calcium bismuth vanadium oxide (CaBi₂V₂O₉) in Aea2
functional: PBE+U
cell volume: 723.5 Å³
number of formula units Z: 4

Sn₂GeSeTe₂ in P3m1
functional: DFT-PBE
unit cell volume (Z = 1): 179.5 Å³

palladium platinum hydride (Pd₂PtH₂) in I4/mmm
functional: DFT-r2SCAN
conventional cell volume (Z = 2): 103.0 Å³

4H-CdI₂
functional: PBE+D3(BJ)
unit cell volume: 212.5 Å³
number of formula units Z: 2

CsCl-type CsF
functional: PBE+D3(BJ)
cell volume V (2 atoms): 48.94 Å³
volume per atom: 24.47 Å³

ordered MgS₀.₆Te₀.₄ in Immm
functional: r2SCAN+rVV10
cell volume V (20 atoms): 416.9 Å³

Cu₄Mg₂SiGeSe₄S₄ in Amm2
functional: DFT-r2SCAN
unit cell volume: 655.4 Å³
number of formula units Z: 2

intermetallic Ti₃Co₂Ga₃ in P6̄2m
functional: PET-OMat-S (machine-learned potential)
cell volume: 115.9 Å³
number of atoms in the cell: 8
volume per atom: 14.49 Å³